| formula | symmetry | theory | remark | result |
|---|---|---|---|---|
| PbHgSe2 | P3m1, no. 156 | GGA-PBE | - | volume of the conventional unit cell (4 atoms) 141.6 Å³ |
| Zn4Hg4Se7S | P1, no. 1 | MACE-MPA-0 (machine-learned potential) | - | cell volume V 424.9 Å³; number of formula units Z 1 |
| B2 HfRu | Pm-3m | HSEsol | - | unit cell volume (2 atoms) 32.92 Å³ |
| BaSr2Ti3O9 | P-3m1 | GGA-PBEsol | - | unit-cell volume (Z = 1) 183.3 Å³ |
| La2Bi | I4/mmm | PET-OMAD-S (machine-learned potential) | - | unit cell volume 396.6 Å³; number of formula units Z 4; volume per atom 33.05 Å³ |
| Al3CuK2Te6 | C2/c, no. 15 | r²SCAN | - | cell volume 3181 Å³; number of formula units Z 8; volume per atom 33.14 Å³ |
| ZnCd5SSe5 | R3, no. 146 | r²SCAN | - | unit-cell volume (hexagonal axes) 977.7 Å³; number of formula units Z 3 |
| VNb3N4 | P3m1, no. 156 | r²SCAN | - | unit cell volume (Z = 1) 99.74 Å³ |
| PbGe3C2 | P3m1, no. 156 | PET-OMat-S (machine-learned potential) | - | unit cell volume (Z = 1) 110.4 Å³; volume per atom 18.39 Å³ |
| CaRuO4 | P-1 | r²SCAN | - | volume of the conventional unit cell (12 atoms) 153.2 Å³ |
| YScInN3 | P3m1 | GGA-PBE | - | unit cell volume (6 atoms) 78.50 Å³; volume per atom 13.08 Å³ |
| ZrHfSbAs | P-3m1, no. 164 | r²SCAN | - | conventional cell volume 176.2 Å³; number of formula units Z 2 |
| NbGeSe | P4/nmm, no. 129 | optB88-vdW | doubtful: the cells may differ in a second way, such as a distortion that only some of them made, so their differences needn't come from the stated change | volume of the conventional unit cell (6 atoms) 111.2 Å³ |
| TaRhSn | F-43m | MS-PBEl | - | conventional cell volume 231.6 Å³; number of formula units Z 4; volume per atom 19.30 Å³ |
| AlCo3S4 | I-42m, no. 121 | r²SCAN | - | conventional cell volume 292.8 Å³; number of atoms in the cell 16 |
| Al3Cu2Ta | P4/mmm, no. 123 | GGA-PBEsol | - | cell volume 84.02 Å³; number of formula units Z 1; volume per atom 14.00 Å³ |